r2SCAN+SOC gives ZrTiAg2Si4 (P4mm, No. 99) a conventional cell volume of 128.9 Å³ and a number of formula units Z of 1. vdW-DF3-opt2 gives Fe2BP3O12 (P6_3/m, No. 176) a conventional cell volume of 414.7 Å³ and a number of formula units Z of 2. DFT-PBEsol gives Fe3Sn (Pm-3n, No. 223) a conventional cell volume of 107.8 Å³ and a number of atoms in the cell of 8. rVV10 predicts that BiSb3S4Te2 (Cm, No. 8) has a conventional cell volume (Z = 2) of 567.1 Å³. hybrid DFT (HSE06) gives Rh6CuNiAl4 (I4/mmm) a conventional cell volume of 312.0 Å³ and a number of atoms in the cell of 24. r2SCAN+U gives Ti13W2O32 (Pmm2) a conventional cell volume (47 atoms) of 507.6 Å³ and a volume per atom of 10.80 Å³. SCAN predicts that MgO (Fm-3m, No. 225) has a conventional cell volume (8 atoms) of 73.31 Å³. r2SCAN+rVV10 predicts that LiAlSiSe4 (I222, No. 23) has a conventional cell volume (Z = 2) of 354.3 Å³ and a volume per atom of 25.31 Å³. r2SCAN+U gives Mg3MnO4 (I4/mmm, No. 139) a conventional cell volume of 156.8 Å³ and a number of atoms in the cell of 16. DFT (r2SCAN) predicts that Zr2MnGa3 (P6_3/mmc, No. 194) has a conventional cell volume of 203.8 Å³ and a number of formula units Z of 2. hybrid DFT (HSE06) gives Ba2Cd (C2/m, No. 12) a conventional cell volume (Z = 2) of 288.8 Å³. EAM (force field) gives Ag5Cu4 (I4/mmm, No. 139) a conventional cell volume (Z = 2) of 271.6 Å³.